LDA predicts that cesium yttrium indium bromide (CsYIn2Br6) in No. 146 (remark: doubtful: it relaxed to a cell whose proportions differ from the given one's by over 8%) has a conventional cell volume (hexagonal axes) of 1080 Å³ and a number of atoms in the cell of 30.
PET-OMat-S (machine-learned potential) predicts that FeGa2Se4 in I-4 has a conventional cell volume of 349.6 Å³ and a number of formula units Z of 2.
PBEsol predicts that hafnium tantalum silicide (Hf3Ta3Si4) in No. 38 has a conventional cell volume (20 atoms) of 330.1 Å³.
r2SCAN gives intermetallic Nb2MoIr in No. 123 a conventional cell volume (4 atoms) of 65.56 Å³ and a volume per atom of 16.39 Å³.
r2SCAN gives Li2SiO3 in No. 15 a conventional cell volume of 174.2 Å³ and a number of formula units Z of 4.
CHGNet 0.3.0 (machine-learned potential) predicts that manganese oxide (MnO) in No. 166 (remark: doubtful) has a conventional cell volume (hexagonal axes, 6 atoms) of 68.26 Å³.
rVV10 predicts that intermetallic In2Ag12AlGa in No. 139 has a conventional cell volume of 594.2 Å³ and a number of formula units Z of 2.
CHGNet 0.3.0 (machine-learned potential) gives intermetallic NiFe in No. 66 a conventional cell volume (16 atoms) of 179.4 Å³ and a volume per atom of 11.22 Å³.
PBE gives Ta3W2Si3C in No. 193 a conventional cell volume (Z = 2) of 254.7 Å³.
rVV10 predicts that W has a conventional cell volume of 33.06 Å³, a number of atoms in the cell of 2 and a volume per atom of 16.53 Å³.
MS0 gives calcium silver selenide (CaAg2Se2) in No. 139 a conventional cell volume (10 atoms) of 221.0 Å³ and a volume per atom of 22.10 Å³.
LDA predicts that Mo3InTe3 in P63/m has a conventional cell volume of 333.4 Å³ and a number of formula units Z of 2.
revPBE predicts that yttrium lutetium oxide (YLuO3) in No. 156 has a conventional cell volume (5 atoms) of 68.58 Å³.
BEEF-vdW predicts that zirconium palladium platinum silicide (Zr4PdPtSi4) in No. 12 has a conventional cell volume (20 atoms) of 342.9 Å³.
PBEsol gives titanium iridium oxide (Ti2IrO6) in No. 136 a conventional cell volume (Z = 2) of 188.1 Å³ and a volume per atom of 10.45 Å³.
PBE gives vanadium iron antimonide (VFeSb) in No. 164 a conventional cell volume of 92.28 Å³, a number of formula units Z of 2 and a volume per atom of 15.38 Å³.
PBEsol gives SbCoF6 in No. 148 a conventional cell volume (hexagonal axes) of 369.8 Å³ and a number of formula units Z of 3.
r2SCAN predicts that sodium thallium fluoride (Na5TlF6) in No. 12 has a conventional cell volume of 333.6 Å³ and a number of atoms in the cell of 24.
r2SCAN predicts that cadmium lead sulfide (CdPb4S5) in No. 139 has a conventional cell volume of 514.8 Å³, a number of formula units Z of 2 and a volume per atom of 25.74 Å³.
r²SCAN+rVV10 predicts that Pb2MoO5 in C2/m has a conventional cell volume (Z = 4) of 539.2 Å³.
r²SCAN+rVV10 gives GeTa10Mo6Se31 in R3m a conventional cell volume (hexagonal axes) of 3119 Å³, a number of formula units Z of 3 and a volume per atom of 21.66 Å³.
r²SCAN+U predicts that Ba3HgFe4(SO4)8 in No. 147 has a conventional cell volume of 647.0 Å³ and a number of formula units Z of 1.
TM predicts that Al5BP6 in No. 12 has a conventional cell volume of 368.3 Å³ and a number of atoms in the cell of 24.
PET-OMat-S (machine-learned potential) predicts that BaSrHf2O6 in P4/mmm has a conventional cell volume of 144.9 Å³ and a number of formula units Z of 1.